Calculated properties

SevenNet-0 (machine-learned potential) predicts that the strontium copper silicide SrCu₃Si (P4/nmm) has a conventional cell volume of 176.7 Å³ and a number of atoms in the cell of 10. rev-vdW-DF2 predicts that Zn₃SSe₂ (P4/nmm) has a conventional cell volume of 257.0 Å³, a number of atoms in the cell of 12 and a volume per atom of 21.42 Å³. DFT-LDA gives Zr₅SiN₈ (I-4) a conventional cell volume of 355.8 Å³, a number of formula units Z of 2 and a volume per atom of 12.71 Å³. r²SCAN gives Ti₃GeO₈ (C2/m) a conventional cell volume of 243.3 Å³, a number of formula units Z of 2 and a volume per atom of 10.14 Å³. PET-MAD-S 1.6 (machine-learned potential) gives Cs₂Li₃At₅ (C2/m) (remark: doubtful: it relaxed to a cell whose proportions differ from the given one's by over 8%) a conventional cell volume of 887.5 Å³, a number of formula units Z of 2 and a volume per atom of 44.38 Å³. MACE-MPA-0 (machine-learned potential) gives the calcium indium oxide CaIn₂O₄ (Cmcm) a conventional cell volume (Z = 4) of 367.3 Å³ and a volume per atom of 13.12 Å³. r²SCAN predicts that the magnesium ruthenium cobalt carbide MgRu₂CoC (P4/mmm) has a conventional cell volume (Z = 1) of 60.90 Å³ and a volume per atom of 12.18 Å³. r²SCAN predicts that the Y-Pd compound Y₄Pd₃ (C2/m) has a conventional cell volume (Z = 4) of 672.6 Å³ and a volume per atom of 24.02 Å³. AM05 predicts that θ-TaN (P-6m2) has a conventional cell volume of 21.20 Å³, a number of atoms in the cell of 2 and a volume per atom of 10.60 Å³. r²SCAN gives Hg2(HF2)F4 (C2/m) a conventional cell volume (18 atoms) of 294.3 Å³. r²SCAN+rVV10 gives PbHg10RuSe4S8 (P1) a conventional cell volume (24 atoms) of 567.6 Å³. GGA-PBEsol predicts that CaMg2NSb (P4/mmm) has a conventional cell volume of 91.44 Å³, a number of atoms in the cell of 5 and a volume per atom of 18.29 Å³. GGA-PBEsol predicts that the strontium hafnium selenide SrHfSe₃ (Amm2) has a conventional cell volume (10 atoms) of 278.1 Å³. r²SCAN+rVV10 gives CTe₂ (Pnma) a conventional cell volume (Z = 4) of 407.7 Å³. r²SCAN predicts that the cadmium oxide CdO (P6₃/mmc) has a conventional cell volume (Z = 2) of 61.28 Å³. GGA-PBE predicts that hcp Ru (P6₃/mmc) has a conventional cell volume (2 atoms) of 27.59 Å³. r²SCAN gives the Th-Cu-Ga compound ThCuGa (P6₃/mmc) a conventional cell volume (6 atoms) of 126.5 Å³. r²SCAN predicts that the tungsten oxide WO₃ (Pnma) has a conventional cell volume (16 atoms) of 207.0 Å³ and a volume per atom of 12.94 Å³. r²SCAN predicts that the Rh-Au-Al compound RhAuAl₂ (Cm) has a conventional cell volume (Z = 2) of 118.1 Å³. r²SCAN predicts that orthorhombic CaF₂ has a conventional cell volume of 147.2 Å³ and a number of formula units Z of 4. r²SCAN gives the Hf-Ni-Ir-Al compound HfNiIrAl (F-43m) a conventional cell volume of 237.8 Å³, a number of atoms in the cell of 16 and a volume per atom of 14.86 Å³. r²SCAN predicts that RbLi2F3 (Immm) has a conventional cell volume (Z = 2) of 145.5 Å³. rVV10 gives SnGeAs₂ (Cm) a conventional cell volume of 644.6 Å³, a number of formula units Z of 6 and a volume per atom of 26.86 Å³. r²SCAN predicts that Ta14AuS2 (R-3) has a conventional cell volume (hexagonal axes) of 880.8 Å³ and a number of atoms in the cell of 51.